- Co6 Cu7 O14 Sc1 [R-3, No. 148]: r2SCAN+U theoretical band gap E_g 1.7 eV